Calculated properties

orthorhombic Ca4GaSn3 (space group Pmm2, orthorhombic) by PBEsol → cell volume V 227.7 Å³, number of formula units Z 1, volume per atom 28.46 Å³
TaRhCu2 (space group I4/mmm) by SCAN → volume of the conventional unit cell (8 atoms) 107.3 Å³, volume per atom 13.42 Å³
corundum-type indium(III) sulfide by r²SCAN → cell volume (hexagonal axes) 669.0 Å³, number of formula units Z 6
rhombohedral Ga2NAs (space group R3m, rhombohedral) by PBE → unit cell volume (hexagonal axes, Z = 3) 209.2 Å³
hexagonal Hf2N2Se (space group P6_3/mmc, hexagonal) by rev-vdW-DF2 → cell volume (10 atoms) 148.4 Å³, volume per atom 14.84 Å³
Sc3IrO (space group Cmcm) by r²SCAN → unit cell volume 322.2 Å³, number of atoms in the cell 20
SrSn3Se4 (space group R-3m) by r2SCAN+rVV10 → volume of the conventional unit cell (hexagonal axes) 672.2 Å³, number of atoms in the cell 24
monoclinic KSr2YI8 (space group P2/m, monoclinic) by r2SCAN+rVV10 → unit cell volume (12 atoms) 541.6 Å³
AgZn2AlSe4 (space group Pm) by PBEsol → volume of the unit cell (Z = 1) 187.4 Å³
orthorhombic Sr4SbCl5 (space group Immm, orthorhombic) by r2SCAN+D3(BJ)-ATM → volume of the unit cell (Z = 2) 643.6 Å³
monoclinic Fe2RhPt2Al (space group P2/m, monoclinic) by r²SCAN → volume of the conventional unit cell (6 atoms) 82.80 Å³
tetragonal Co2NiGa3 (space group P4/mmm, tetragonal) by r²SCAN → unit cell volume 69.98 Å³, number of formula units Z 1
wurtz-stannite copper zinc silicon sulfide by r2SCAN+D4 → volume of the unit cell (16 atoms) 283.0 Å³, volume per atom 17.69 Å³
tetragonal Mg2CdZn2Te5 (space group I-4m2, tetragonal) by r2SCAN+rVV10 → unit cell volume 629.4 Å³, number of atoms in the cell 20, volume per atom 31.47 Å³
In2TeN (space group R-3m) by r²SCAN → unit cell volume (hexagonal axes) 245.0 Å³, number of atoms in the cell 12
cubic CoMn (space group Pm-3m, cubic) by LAK (remark: doubtful) → unit-cell volume (2 atoms) 25.73 Å³
rhombohedral CrRu2Sn (space group R-3m, rhombohedral) by HSE06 → cell volume V (hexagonal axes, 12 atoms) 176.6 Å³
tetragonal PbNbNO2 (space group I4cm, tetragonal) by MACE-MPA-0 (machine-learned potential) (remark: doubtful: it relaxed to a cell whose proportions differ from the given one's by over 8%) → cell volume (20 atoms) 282.3 Å³
monoclinic Ge3Si3N8 (space group Pm, monoclinic) by PBEsol → conventional cell volume (14 atoms) 159.5 Å³
Zn3VSiN5 (space group P21) by r²SCAN → cell volume (20 atoms) 220.6 Å³, volume per atom 11.03 Å³
gallium antimonide by optB88-vdW → unit-cell volume 238.7 Å³, number of formula units Z 4
triclinic K5Rb3Th2Se8 (space group P1, triclinic) by SevenNet-0 (machine-learned potential) → unit cell volume 701.6 Å³, number of formula units Z 1
tetragonal Sc6Pd2Ga3Sn (space group I4mm, tetragonal) by PBEsol → unit cell volume (Z = 2) 447.1 Å³, volume per atom 18.63 Å³
Ga2AlP2As (space group Imm2) by PBEsol → unit-cell volume 252.2 Å³, number of formula units Z 2, volume per atom 21.01 Å³